Fe5Pd in P4/mmm / r2SCAN (remark: the magnetic order is undecided) / net moment per formula unit: 13.9 μB
Ga15OsSe40 in P1 / r2SCAN+rVV10 (remark: the magnetic order is undecided) / net moment per formula unit: 1.00 μB
CdSeO3 in R3c / r2SCAN / net moment per formula unit: 0.00 μB
HgMnSSe in R3m / r2SCAN (remark: another spin order may be lower) / net moment per formula unit: 2.96 μB
B4Hf4Sn3 in R3m / r2SCAN / net moment per formula unit: 0.00 μB
NiSi2V in P21/m / r2SCAN / net moment per formula unit: 0.00 μB
Cu2O5Ru in P-1 / r2SCAN / net moment per formula unit: 0.09 μB
Cu3TiZn9 in C2/m / r2SCAN / net moment per formula unit: 0.00 μB
AlCo6In5 in Cmmm / r2SCAN (remark: another spin order may be lower) / net moment per formula unit: 4.46 μB
AsBa2O6Y in Amm2 / HSE06 / net moment per formula unit: 0.00 μB
Ti11Fe25Ge12 in P4/mmm / r2SCAN (remark: the magnetic order is undecided) / net moment per formula unit: 4.09 μB
AgErSn in P-62m / r2SCAN (remark: 4f moments left out) / net moment per formula unit: 0.00 μB